{"compound": "WRh3", "space_group": "P63/mmc", "method": "r2SCAN", "lattice vibrational entropy at 50 K [J/(mol K)]": 7.6, "lattice vibrational entropy at 100 K [J/(mol K)]": 36.4, "lattice vibrational entropy at 200 K [J/(mol K)]": 88.8, "lattice vibrational entropy at 298 K [J/(mol K)]": 125.2, "lattice vibrational entropy at 600 K [J/(mol K)]": 192.8, "lattice vibrational entropy at 1000 K [J/(mol K)]": 243.2}
{"compound": "ReFe2Si3", "space_group": "Cmmm", "system": "on the lattice of MnFe2Si3", "method": "PBEsol+DMFT", "electronic specific heat coefficient [mJ/(mol K²)]": 21.672}
{"compound": "Fe2Pt2Cu3", "space_group": "C2/m", "method": "r2SCAN", "distance to the convex hull [meV atom⁻¹]": 54, "crystal binding energy relative to isolated atoms [eV per atom]": 4.77, "DOS(E_F) [per eV per atom]": 0.47, "unenhanced Sommerfeld coefficient γ [mJ/(mol K²)]": 7.70, "density [g/cm³]": 12.68, "formation enthalpy with spin-orbit coupling [eV per atom]": -0.140}
{"compound": "La2AuAl3", "space_group": "Fmmm", "method": "r2SCAN", "distance to the convex hull [meV atom⁻¹]": 48, "crystal binding energy relative to isolated atoms [eV per atom]": 4.31, "DOS(E_F) [per eV per atom]": 0.71, "unenhanced Sommerfeld coefficient γ [mJ/(mol K²)]": 9.96, "density [g/cm³]": 6.18, "formation enthalpy with spin-orbit coupling [eV per atom]": -0.646}
{"compound": "NiSiP2", "space_group": "Ima2", "method": "PBEsol+DMFT", "electronic specific heat coefficient [mJ/(mol K²)]": 6.176}
{"compound": "CoMn2S4", "space_group": "C2/m", "method": "r2SCAN", "constant-volume heat capacity (Cv, 50 K) [J/(mol K)]": 36.4, "constant-volume heat capacity (Cv, 100 K) [J/(mol K)]": 95.2, "constant-volume heat capacity (Cv, 200 K) [J/(mol K)]": 145.6, "constant-volume heat capacity (Cv, 298 K) [J/(mol K)]": 160.3, "constant-volume heat capacity (Cv, 600 K) [J/(mol K)]": 170.8, "constant-volume heat capacity (Cv, 1000 K) [J/(mol K)]": 172.9}
{"compound": "sodium hydrogen difluoride (NaHF2)", "space_group": "R-3m", "method": "r2SCAN", "constant-volume heat capacity (Cv, 50 K) [J/(mol K)]": 15.6, "constant-volume heat capacity (Cv, 100 K) [J/(mol K)]": 39.6, "constant-volume heat capacity (Cv, 200 K) [J/(mol K)]": 59.2, "constant-volume heat capacity (Cv, 298 K) [J/(mol K)]": 67.6, "constant-volume heat capacity (Cv, 600 K) [J/(mol K)]": 83.6, "constant-volume heat capacity (Cv, 1000 K) [J/(mol K)]": 92.4, "expt.": "heat capacity 75.02 J/(mol K) (298 K)"}
{"compound": "Sr3PtZn3", "space_group": "Imm2", "method": "a learned potential, harmonic, at constant volume, without any electrons' part, on a structure that the potential relaxed and DFT didn't", "constant-volume heat capacity C_V at 298 K (MLIP, harmonic approximation) [J/(mol K)]": 170.8}